Simulation summary

* Ti2As (space group I4/mmm): MS-B86bl cell volume V (Z = 4) 191.9 Å³, volume per atom 15.99 Å³
* rock-salt NaCl (space group Fm-3m): RPBE cell volume V (8 atoms) 199.1 Å³